First-principles data

1. TlPt2S3 in P-3m1: HSE06 net magnetic moment 0.00 μB/formula unit
2. Fe15Ir in Pm-3m: r2SCAN net magnetic moment 40.90 μB/formula unit
3. AlSi3C3N in P3m1: HSE06 net magnetic moment 0.00 μB/formula unit
4. iron platinum in R-3m: LDA net magnetic moment 3.00 μB/formula unit
5. CaReO4 in P2_1/c: r2SCAN net magnetic moment 0.00 μB/formula unit
6. RhBe4Ga in F-43m: r2SCAN net magnetic moment 0.00 μB/formula unit
7. CuCd2GaTe4 in I-42m: HSE06+D3 net magnetic moment 0.00 μB/formula unit
8. Ce6Ga2ON in Fm-3m: r2SCAN (remark: another spin order may be lower) net magnetic moment 5.97 μB/formula unit
9. Ti2NbN3 in P6_3/mmc: r2SCAN net magnetic moment 0.00 μB/formula unit
10. inverse Heusler Fe2CoSi: MS2 net magnetic moment 5.0 μB/formula unit
11. LaY5Ir2O14 in C2/m: HISS (remark: another spin order may be lower) net magnetic moment 4.00 μB/formula unit
12. Sc3MgAu4 in R-3m: r2SCAN+rVV10 net magnetic moment 0.00 μB/formula unit
13. RaPt2O4 in Pnma: r2SCAN net magnetic moment 0.00 μB/formula unit
14. magnesium niobate in P3: r2SCAN net magnetic moment 0.00 μB/formula unit
15. MgVO2 in I41/amd: r2SCAN net magnetic moment 0.00 μB/formula unit
16. Cs2V5O13 in I4mm: r2SCAN+U net magnetic moment 0.00 μB/formula unit
17. BaMn2P2 in I4/mmm: PBEsol (remark: other calculations of this phase find no net moment) net magnetic moment 2.73 μB/formula unit
18. Er2CuGe4O12 in P-1: r2SCAN (remark: 4f moments left out; the magnetic order is undecided) net magnetic moment 1.00 μB/formula unit
19. AuNi2VS4 in P-42m: N12 (remark: another spin order may be lower) net magnetic moment 1.38 μB/formula unit
20. Sr5Mn5O13 in P4/m: HSE06 (remark: not the ground state) net magnetic moment 19.00 μB/formula unit
21. ScCrTaO7 in P2_1/c: r2SCAN+rVV10 net magnetic moment 0.00 μB/formula unit
22. BaDyO6I in P312: r2SCAN+SOC (remark: another spin order may be lower) net magnetic moment 4.96 μB/formula unit
23. MnNiP in P-62m: PBEsol (remark: other calculations of this phase find no net moment) net magnetic moment 2.23 μB/formula unit
24. Ba16W7ReO39N in Cm: HSE06 net magnetic moment 0.00 μB/formula unit